Calculated properties

| crystal | space group | case | method | remark | result | experiment |
|---|---|---|---|---|---|---|
| Nb3CP | #63 | - | r2SCAN meta-GGA | - | elastic stiffness C11 375 GPa; elastic stiffness C12 162 GPa; elastic stiffness C13 177 GPa; elastic stiffness C22 313 GPa; elastic stiffness C23 172 GPa; elastic stiffness C33 432 GPa | - |
| SrP2O6 | P-1 | - | r2SCAN meta-GGA | - | E_hull 34 meV atom⁻¹; atomisation energy per atom 5.55 eV/atom; ρ 3.13 g cm⁻³ | SrP2O6 (amorphous): density 3.15 g/cm³ (melt-quenched glass) |
| Na4Al3Si3O12 | P-43n | - | r2SCAN meta-GGA | - | magnitude of e²qQ/h at the O site 3.62 MHz; highest O NQR frequency 1.07 MHz | - |
| NaLiNi(PO4)F | #14 | - | r²SCAN+U | - | hole effective mass along a direction 4° from [10−1] 3.5 m_e; b-axis hole effective mass 5.8 m_e; hole effective mass along a direction 21° from [101] 9.5 m_e | - |
| Sr2Cu3O4Cl2 | #139 | at 300 K | r2SCAN meta-GGA | - | cutoff frequency for 50% of the phonon heat transport in 100 nm grains 73 1/cm; cutoff frequency for 90% of the phonon heat transport in 100 nm grains 294 1/cm | - |
| Cu3TaTe2Se2 | #35 | valence-band holes | r²SCAN + SOC | - | Seebeck coefficient α for a doping density of 1e+18/cm³ at 900 K 621 μV K⁻¹; Seebeck coefficient α for a doping density of 1e+19/cm³ at 900 K 429 μV K⁻¹; Seebeck coefficient α for a doping density of 1e+20/cm³ at 900 K 254 μV K⁻¹; Seebeck coefficient α for a doping density of 1e+21/cm³ at 900 K 141 μV K⁻¹ | - |
| YZr2In | Cmcm | - | r2SCAN meta-GGA | - | Y 4d partial density of states at the Fermi level per eV per Y atom 0.74; Zr 4d partial density of states at the Fermi level per eV per Zr atom 0.71; In 5s partial density of states at the Fermi level per eV per In atom 0.019; In 5p partial density of states at the Fermi level per eV per In atom 0.54 | - |
| Ca2Rh4GaAs3 | P-4m2 | - | r2SCAN meta-GGA | - | optical reflectivity R at 450 nm 45 %; optical reflectivity R at 550 nm 53 %; optical reflectivity R at 633 nm 58 %; optical reflectivity R at 650 nm 58 % | - |
| silver tungsten oxide Ag2W2O7 | #2 | point defect V_Ag, site 2i at 0.22 0.83 0.54, in equilibrium with the phases into which the crystal would decompose | r²SCAN with HSE06 band edges | further charges may be stable | defect formation energy of the 0 charge state for EF at the valence band edge 1.51 eV; defect formation energy of the -1 charge state for EF at the valence band edge 2.06 eV | - |
| scandium rhenium carbide ScReC2 | #194 | - | r²SCAN, from the Fermi surface | - | average plasma frequency 1.95 eV | - |
| tantalum molybdenum sulfide Ta2MoS6 | #176 | - | r²SCAN+rVV10 | - | largest site-resolved magnetic moment 0.35 μ_B; saturation magnetization 0.00 T; absolute spin polarisation at the Fermi level 0.00 %; min(E_non-FM) − EFM -6 meV per magnetic atom | - |
| Sr2Zn2Sb2O | #194 | - | HSE06 + SOC | - | relaxation-time-normalized electrical conductivity of the undoped crystal parallel to the a axis at 600 K 0.00090 ×10¹⁸ per Ω m s; relaxation-time-normalized electrical conductivity of the undoped crystal parallel to the a axis at 900 K 0.033 ×10¹⁸ per Ω m s | - |
| Th3Bi4 | I-43d | at 600 K | r²SCAN+rVV10 | - | wavenumber below which vibrational modes carry 50% of the heat current 40 1/cm; wavenumber below which vibrational modes carry 90% of the heat current 92 1/cm | - |
| Zr4CN3 | #38 | - | vdW-DF3-opt1 | - | near-Fermi-level density of states (DOS, window half-width ≈ 0.2 eV) 0.655 states/eV per atom | - |
| calcium rhodium phosphide Ca4Rh7P6 | #229 | - | r2SCAN meta-GGA | - | Re(ε) at 633 nm 7.1; imaginary part of the dielectric constant at a wavelength of 633 nm 21 | - |
| In2BiSbSe4Te2 | #8 | - | r2SCAN meta-GGA | doubtful: it includes the strain energy of another functional's geometry | formation energy from the elements -0.45 eV/atom | - |
| IrSb2 | P21/c | at 600 K | r2SCAN meta-GGA | - | phononic part of the thermal conductivity for heat flow along the crystallographic a axis 8.5 W/(m K); κL along b 9.3 W/(m K); κL along c 9.3 W/(m K) | - |
| C40 TaSi2 | P6222 | dilute Co solute | r2SCAN meta-GGA | it replaces Si | ΔH_soln (at solute saturation) 1.72 eV; solute-induced volume change 0.6 Å³ per solute atom; μ_solute 1.6 μ_B | - |
| rubidium actinium bismuth sulfide Rb3Ac2BiS6 | #12 | point defect Sn_Bi | r²SCAN+rVV10 with HSE06 band edges | - | unpaired-electron count n_unp at a net charge of +1 0.00; unpaired-electron count n_unp at a net charge of 0 1; unpaired-electron count n_unp at a net charge of -1 0.00 | - |
| Mo3WSeS7 | Cm | - | GW (G0W0 from r²SCAN) | - | calculated bandgap energy 1.33 eV | - |
| barium copper oxide BaCu2O2 | #141 | point defect V_O | r²SCAN with HSE06 band edges | further charges may be stable | emission FWHM at 300 K for electron capture in charge state +1 0.36 eV | - |
| high-temperature monoclinic BiPO4 | - | point defect N_O, site 2e at 0.76 0.25 0.32 | r²SCAN with HSE06 band edges | - | emission FWHM at 300 K for electron capture in charge state 0 0.76 eV | - |
| intermetallic YRuAl3 | #221 | - | r2SCAN meta-GGA | - | Im ε_inter at ħω = 0.5 eV 26; Im ε_inter at ħω = 0.75 eV 14; Im ε_inter at ħω = 1 eV 7.5; Im ε_inter at ħω = 1.25 eV 13; Im ε_inter at ħω = 1.5 eV 20; Im ε_inter at ħω = 2 eV 18 | - |
| Na4Zr2Ge3O12 | R-3c | - | r2SCAN meta-GGA | - | mean Bader atomic volume of sodium 9.4 Å3; mean Bader atomic volume of zirconium 10.1 Å3; mean Bader atomic volume of germanium 8.1 Å3; mean Bader atomic volume of oxygen 17.4 Å3 | - |